crystal & symmetry & functional & result \\
\hline
PtPd$_{2}$NiSi$_{4}$ & Pm, No. 6 & r2SCAN meta-GGA & cell volume V (8 atoms) 113.3 Å³ \\
Sc$_{4}$As$_{2}$S$_{3}$ & C2/m, No. 12 & r²SCAN+rVV10 & unit-cell volume 2250 Å³; number of atoms in the cell 108 \\